Simulation summary

With r2SCAN meta-GGA, we obtain for AgIr2S4 [Fd-3m] a net magnetic moment per formula unit of 0.00 μB.
Calculations on CrFe3S4 [P-43m] with optB88-vdW (remark: another spin order may be lower) yield a magnetic moment of 1.53 μB/formula unit.
Calculations on Na2TlInSeS3 [R3m] with r2SCAN meta-GGA yield a net magnetic moment of 0.00 μB/formula unit.
With OFR2, we obtain for Ir3Fe3Cu2 [Cmmm] (remark: another spin order may be lower) a total magnetic moment of 9.24 μB/formula unit.